formula, case, method, remark, vertical CTL (+1 → 0) vs. VBM [eV], E_CBM − ε_vert(+1→0) [eV], vertical CTL (0 → +1) vs. VBM [eV], E_CBM − ε_vert(0→+1) [eV], vertical CTL (0 → -1) vs. VBM [eV], E_CBM − ε_vert(0→-1) [eV]
amorphous aluminum-oxygen (40 at.% Al and 60 at.% O), "Ge dopant on an Al site (GeAl), mean over sites", HSE06, this method missed its lab check; a learned potential made the glass, 5.47, 0.01, 1.70, 3.76, 5.26, 0.21